DFT results

With HSE06 + spin-orbit coupling, we obtain for holes in SmSI-type hafnium nitride chloride a maximum PF/τ at 300 K of 4.0 ×10¹⁰ W/(m K² s), a maximum PF/τ at 600 K of 9.5 ×10¹⁰ W/(m K² s) and a maximum PF/τ at 900 K of 16 ×10¹⁰ W/(m K² s).
With r2SCAN + spin-orbit coupling, we obtain for holes in Ga₂TeSe₄ [I4/m, no. 87] a maximum PF/τ at 300 K of 11 ×10¹⁰ W/(m K² s), a maximum PF/τ at 600 K of 33 ×10¹⁰ W/(m K² s) and a maximum PF/τ at 900 K of 47 ×10¹⁰ W/(m K² s).
With r2SCAN + spin-orbit coupling, we obtain for electrons in LuGaO₃ [P6₃/mmc, no. 194] a maximum PF/τ at 300 K of 2.3 ×10¹⁰ W/(m K² s), a maximum PF/τ at 600 K of 6.6 ×10¹⁰ W/(m K² s) and a maximum PF/τ at 900 K of 13 ×10¹⁰ W/(m K² s).
Calculations on holes in LiSbO3 [Pnna] with HSE06 + spin-orbit coupling yield a maximum PF/τ at 300 K of 9.3 ×10¹⁰ W/(m K² s), a maximum PF/τ at 600 K of 19 ×10¹⁰ W/(m K² s) and a maximum PF/τ at 900 K of 24 ×10¹⁰ W/(m K² s).
Calculations on electrons in AgTeO3 [P21/m] with r2SCAN + spin-orbit coupling yield a maximum PF/τ at 300 K of 6.9 ×10¹⁰ W/(m K² s), a maximum PF/τ at 600 K of 18 ×10¹⁰ W/(m K² s) and a maximum PF/τ at 900 K of 28 ×10¹⁰ W/(m K² s).
Calculations on holes in Sr₂Ca₂P₂O [I4/mmm, no. 139] with r2SCAN + spin-orbit coupling yield a maximum PF/τ at 300 K of 15 ×10¹⁰ W/(m K² s), a maximum PF/τ at 600 K of 32 ×10¹⁰ W/(m K² s) and a maximum PF/τ at 900 K of 45 ×10¹⁰ W/(m K² s).
With r2SCAN + spin-orbit coupling, we obtain for electrons in HfAuIn [F4̄3m, no. 216] (remark: The undoped crystal's own electrons and holes change the coefficient by 10 μV/K or more up to 10¹⁹ per cm³ at 600 K and up to 10²⁰ at 900 K, and the second set's often at heavier doping and lower temperature too. Those values hang on the gap, and on giving electrons and holes the same relaxation time. HSE06 gives these bands a gap of 0.51 eV) a maximum PF/τ at 300 K of 11 ×10¹⁰ W/(m K² s), a maximum PF/τ at 600 K of 29 ×10¹⁰ W/(m K² s) and a maximum PF/τ at 900 K of 52 ×10¹⁰ W/(m K² s).
Calculations on electrons in In₂SeS₂ [P3̄m1, no. 164] with r2SCAN + spin-orbit coupling (remark: The undoped crystal's own electrons and holes change the coefficient by 10 μV/K or more up to 10¹⁸ per cm³ at 600 K and up to 10¹⁹ at 900 K, and the second set's often at heavier doping and lower temperature too. Those values hang on the gap, and on giving electrons and holes the same relaxation time. r2SCAN usually makes a gap too narrow. HSE06 gives these bands a gap of 1.02 eV) yield a maximum PF/τ at 300 K of 7.5 ×10¹⁰ W/(m K² s), a maximum PF/τ at 600 K of 20 ×10¹⁰ W/(m K² s) and a maximum PF/τ at 900 K of 37 ×10¹⁰ W/(m K² s).
With r2SCAN + spin-orbit coupling, we obtain for holes in CuAlSnSe₄ [I4̄, no. 82] (remark: The undoped crystal's own electrons and holes change the coefficient by 10 μV/K or more up to 10¹⁸ per cm³ at 900 K, and the second set's often at heavier doping and lower temperature too. Those values hang on the gap, and on giving electrons and holes the same relaxation time. r2SCAN usually makes a gap too narrow. HSE06 gives these bands a gap of 1.52 eV) a maximum S²σ/τ at 300 K for abs(S) ≥ 100 μV/K of 15 ×10¹⁰ W/(m K² s).
Calculations on holes in pseudowollastonite-type strontium germanate with HSE06 + spin-orbit coupling yield a maximum PF/τ at 300 K of 9.2 ×10¹⁰ W/(m K² s).
Calculations on electrons in Cu₂MgSnTe₄ [I4̄, no. 82] with HSE06 + spin-orbit coupling yield a maximum PF/τ at 300 K of 4.9 ×10¹⁰ W/(m K² s), a maximum PF/τ at 600 K of 15 ×10¹⁰ W/(m K² s) and a maximum PF/τ at 900 K of 29 ×10¹⁰ W/(m K² s).
With HSE06 + spin-orbit coupling, we obtain for holes in Ag₅BiSe₄ [Immm, no. 71] a maximum PF/τ at 300 K of 27 ×10¹⁰ W/(m K² s), a maximum PF/τ at 600 K of 50 ×10¹⁰ W/(m K² s) and a maximum PF/τ at 900 K of 63 ×10¹⁰ W/(m K² s).
With r2SCAN + spin-orbit coupling, we obtain for holes in tetragonal silver tantalate a maximum PF/τ at 300 K of 15 ×10¹⁰ W/(m K² s), a maximum PF/τ at 600 K of 38 ×10¹⁰ W/(m K² s) and a maximum PF/τ at 900 K of 45 ×10¹⁰ W/(m K² s).
With r2SCAN + spin-orbit coupling, we obtain for holes in ZrGe₂O₆ [C2/c, no. 15] a maximum PF/τ at 300 K of 9.8 ×10¹⁰ W/(m K² s), a maximum PF/τ at 600 K of 15 ×10¹⁰ W/(m K² s) and a maximum PF/τ at 900 K of 17 ×10¹⁰ W/(m K² s).
Calculations on electrons in In₂GeSe₄ [C2/m, no. 12] with r2SCAN + spin-orbit coupling (remark: The undoped crystal's own electrons and holes change the coefficient by 10 μV/K or more up to 10¹⁹ per cm³ at 600 K and up to 10²⁰ at 900 K, and the second set's often at heavier doping and lower temperature too. Those values hang on the gap, and on giving electrons and holes the same relaxation time. r2SCAN usually makes a gap too narrow. HSE06 gives these bands a gap of 0.56 eV) yield a maximum PF/τ at 300 K of 10 ×10¹⁰ W/(m K² s), a maximum PF/τ at 600 K of 30 ×10¹⁰ W/(m K² s) and a maximum PF/τ at 900 K of 50 ×10¹⁰ W/(m K² s).
With HSE06 + spin-orbit coupling, we obtain for electrons in Cu₄CdZnSn₂S₈ [P4̄2m, no. 111] a maximum PF/τ at 300 K of 1.6 ×10¹⁰ W/(m K² s), a maximum PF/τ at 600 K of 5.6 ×10¹⁰ W/(m K² s) and a maximum PF/τ at 900 K of 13 ×10¹⁰ W/(m K² s).
Calculations on holes in Rb2NaBiF6 [Fm-3m] with HSE06 + spin-orbit coupling (remark: The holes are so heavy that they may hop rather than move in bands, which the calculation assumes) yield a maximum PF/τ at 300 K of 19 ×10¹⁰ W/(m K² s), a maximum PF/τ at 600 K of 22 ×10¹⁰ W/(m K² s) and a maximum PF/τ at 900 K of 21 ×10¹⁰ W/(m K² s).
With HSE06 + spin-orbit coupling, we obtain for electrons in rock-salt germanium selenide [Fm3̄m, no. 225] a maximum PF/τ at 300 K of 24 ×10¹⁰ W/(m K² s), a maximum PF/τ at 600 K of 100 ×10¹⁰ W/(m K² s) and a maximum PF/τ at 900 K of 230 ×10¹⁰ W/(m K² s).
Calculations on holes in ThGeS [I4/mmm, no. 139] with HSE06 + spin-orbit coupling yield a maximum PF/τ at 600 K of 120 ×10¹⁰ W/(m K² s) and a maximum PF/τ at 900 K of 120 ×10¹⁰ W/(m K² s).
Calculations on electrons in lanthanum zirconate [C2/m, no. 12] with HSE06 + spin-orbit coupling yield a maximum PF/τ at 300 K of 3.0 ×10¹⁰ W/(m K² s), a maximum PF/τ at 600 K of 8.1 ×10¹⁰ W/(m K² s) and a maximum PF/τ at 900 K of 14 ×10¹⁰ W/(m K² s).
With r2SCAN + spin-orbit coupling, we obtain for holes in KNbS₂ [P6₃/mmc, no. 194] (remark: The undoped crystal's own electrons and holes change the coefficient by 10 μV/K or more up to 10¹⁸ per cm³ at 900 K, and the second set's often at heavier doping and lower temperature too. Those values hang on the gap, and on giving electrons and holes the same relaxation time. r2SCAN usually makes a gap too narrow. HSE06 gives these bands a gap of 1.29 eV) a maximum PF/τ at 900 K of 33 ×10¹⁰ W/(m K² s).
With HSE06 + spin-orbit coupling, we obtain for holes in RbCd(CO₃)F [P6̄m2, no. 187] (remark: The holes are so heavy that they may hop rather than move in bands, which the calculation assumes) a maximum PF/τ at 300 K of 14 ×10¹⁰ W/(m K² s), a maximum PF/τ at 600 K of 25 ×10¹⁰ W/(m K² s) and a maximum PF/τ at 900 K of 26 ×10¹⁰ W/(m K² s).
With HSE06 + spin-orbit coupling, we obtain for electrons in InAlSe₂ [I4/mcm, no. 140] a maximum PF/τ at 300 K of 2.2 ×10¹⁰ W/(m K² s), a maximum PF/τ at 600 K of 6.4 ×10¹⁰ W/(m K² s) and a maximum PF/τ at 900 K of 11 ×10¹⁰ W/(m K² s).
With r2SCAN + spin-orbit coupling, we obtain for electrons in C10H16O10Zn [P-1] a maximum PF/τ at 300 K of 8.4 ×10¹⁰ W/(m K² s), a maximum PF/τ at 600 K of 13 ×10¹⁰ W/(m K² s) and a maximum PF/τ at 900 K of 15 ×10¹⁰ W/(m K² s).
Calculations on holes in HgCdSe₂ [Cm, no. 8] with r2SCAN + spin-orbit coupling (remark: The undoped crystal's own electrons and holes change the coefficient by 10 μV/K or more up to 10¹⁹ per cm³ at 300 K, up to 10¹⁹ at 600 K and up to 10²⁰ at 900 K, and the second set's often at heavier doping and lower temperature too. Those values, of which some even have their sign reversed, hang on the gap, and on giving electrons and holes the same relaxation time. r2SCAN usually makes a gap too narrow. HSE06 gives these bands a gap of 0.54 eV) yield a maximum PF/τ at 300 K of 8.2 ×10¹⁰ W/(m K² s), a maximum PF/τ at 600 K of 26 ×10¹⁰ W/(m K² s) and a maximum PF/τ at 900 K of 47 ×10¹⁰ W/(m K² s).
With HSE06 + spin-orbit coupling, we obtain for electrons in AgCuHgGeS₄ [I4̄, no. 82] a maximum S²σ/τ at 900 K for abs(S) ≥ 100 μV/K of 7.6 ×10¹⁰ W/(m K² s).
Calculations on holes in B-V2O5 [C2/c] with r2SCAN + spin-orbit coupling yield a maximum PF/τ at 300 K of 9.3 ×10¹⁰ W/(m K² s), a maximum PF/τ at 600 K of 25 ×10¹⁰ W/(m K² s) and a maximum PF/τ at 900 K of 40 ×10¹⁰ W/(m K² s).
Calculations on electrons in cobalt phosphoselenide [Pbca, no. 61] with HSE06 + spin-orbit coupling yield a maximum PF/τ at 300 K of 20 ×10¹⁰ W/(m K² s), a maximum PF/τ at 600 K of 52 ×10¹⁰ W/(m K² s) and a maximum PF/τ at 900 K of 77 ×10¹⁰ W/(m K² s).
Calculations on holes in CsICl2 [R-3m] with HSE06 + spin-orbit coupling yield a maximum PF/τ at 300 K of 18 ×10¹⁰ W/(m K² s), a maximum PF/τ at 600 K of 31 ×10¹⁰ W/(m K² s) and a maximum PF/τ at 900 K of 37 ×10¹⁰ W/(m K² s).
Calculations on electrons in Mg₆Bi₂PN [Fm3̄m, no. 225] with HSE06 + spin-orbit coupling yield a maximum PF/τ at 300 K of 7.7 ×10¹⁰ W/(m K² s), a maximum PF/τ at 600 K of 27 ×10¹⁰ W/(m K² s) and a maximum PF/τ at 900 K of 54 ×10¹⁰ W/(m K² s).
With HSE06 + spin-orbit coupling, we obtain for electrons in BiInSe₂ [R3m, no. 160] a maximum S²σ/τ at 300 K for abs(S) ≥ 100 μV/K of 3.2 ×10¹⁰ W/(m K² s) and a maximum S²σ/τ at 600 K for abs(S) ≥ 100 μV/K of 28 ×10¹⁰ W/(m K² s).
With HSE06 + spin-orbit coupling, we obtain for electrons in CdSb₂O₆ [P3̄1m, no. 162] a maximum PF/τ at 300 K of 2.2 ×10¹⁰ W/(m K² s), a maximum PF/τ at 600 K of 6.1 ×10¹⁰ W/(m K² s) and a maximum PF/τ at 900 K of 11 ×10¹⁰ W/(m K² s).